Simulation summary

BaLi2GeS4 (space group I-42m), neutral point defect Va_Ba, 32-site supercell
functional: r2SCAN meta-GGA
average displacement of first-nearest-neighbor atoms away from the defect site: 0.028 Å
maximum host-atom displacement: 0.154 Å

BaSrTi2O6 (space group P4mm), neutral Ti vacancy (6-fold site), 40-atom cell
functional: DFT (PBE)
average displacement of first-nearest-neighbor atoms away from the defect site: 0.187 Å
maximum host-atom displacement: 0.480 Å

PdZnAl4 (space group I222), neutral point defect Va_Pd, -1.2% biaxial strain in the (100) plane, 24-atom supercell
functional: DFT (PBE)
average displacement of first-nearest-neighbor atoms away from the defect site: -0.061 Å
maximum host-atom displacement: 0.251 Å

PtAu (space group R-3m), neutral point defect Va_Au, 32-site supercell
functional: r2SCAN meta-GGA
average displacement of first-nearest-neighbor atoms away from the defect site: -0.060 Å
maximum host-atom displacement: 0.087 Å

GeSiO4 (space group Pc), neutral point defect Va_O (site 1 of 4), 24-site supercell
functional: DFT (PBE)
average displacement of first-nearest-neighbor atoms away from the defect site: -0.244 Å
maximum host-atom displacement: 0.658 Å

WPt (space group P4/mmm), neutral point defect Va_W, 32-site supercell
functional: DFT (PBE)
average displacement of first-nearest-neighbor atoms away from the defect site: -0.013 Å
maximum host-atom displacement: 0.044 Å

rock-salt TiN (space group Fm-3m), neutral point defect Va_Ti, 32-site supercell
functional: DFT (PBEsol)
average displacement of first-nearest-neighbor atoms away from the defect site: 0.036 Å
maximum host-atom displacement: 0.060 Å

ZnGe2SiTe2 (space group R3m), neutral point defect Te_Zn, 24-site supercell
functional: PBE+D3(BJ)
average displacement of first-nearest-neighbor atoms away from the defect site: 0.363 Å
maximum host-atom displacement: 1.572 Å